## B6N6H10 in C2/c
DFT (r2SCAN) results
r2SCAN gap without the coupling: 4.75 eV